DFT results

According to rigid-ion Morse (force field), GeSiO4 (space group Pmn21) has a cell volume of 106.4 Å³ and a number of formula units Z of 2. At the GGA-PBEsol level, Na2Se (space group Pn-3m) shows a conventional cell volume (6 atoms) of 241.9 Å³. At the HSE06 hybrid DFT level, Li2FeO3 (space group Cc) shows a unit-cell volume of 201.6 Å³, a number of atoms in the cell of 24 and a volume per atom of 8.400 Å³. According to GGA-PBEsol, Ga₄AlInN₂As₄ (space group P1) has a cell volume V (12 atoms) of 227.2 Å³.